DFT results

Compound	Symmetry	Functional	Result
orthorhombic FeSbAs	Pmn2_1	r2SCAN meta-GGA	volume of the unit cell 110.2 Å³; number of atoms in the cell 6
orthorhombic BaSbO2F	Cmcm	r2SCAN meta-GGA	volume of the unit cell 372.8 Å³; number of formula units Z 4
tetragonal Ni9SbAs2	P4/mmm	r2SCAN meta-GGA	volume of the unit cell 140.8 Å³; number of formula units Z 1
cubic InCu4Mg	F-43m	r2SCAN meta-GGA	volume of the unit cell (24 atoms) 341.0 Å³; volume per atom 14.21 Å³
tetragonal In4Zn2Ti5Zr	I4mm	r2SCAN+SOC	volume of the unit cell 436.9 Å³; number of formula units Z 2; volume per atom 18.20 Å³
Ca3YO4	Pm-3m	r2SCAN meta-GGA	volume of the unit cell (8 atoms) 109.3 Å³
chalcopyrite copper aluminum diselenide	-	RPBE	volume of the unit cell (Z = 4) 367.8 Å³
orthorhombic germanium carbide	Imm2	rev-vdW-DF2	volume of the unit cell 254.8 Å³; number of atoms in the cell 16
orthorhombic CuCo5Sc6	Immm	r2SCAN meta-GGA	volume of the unit cell 380.9 Å³; number of formula units Z 2
orthorhombic La3CS2	Fddd	r2SCAN meta-GGA	volume of the unit cell 2328 Å³; number of formula units Z 16; volume per atom 24.25 Å³
orthorhombic Co2Mn2N	Cmmm	GGA-PBEsol	volume of the unit cell (10 atoms) 99.10 Å³
Sr4CaMg5	P4/mmm	r2SCAN meta-GGA	volume of the unit cell 358.3 Å³; number of formula units Z 1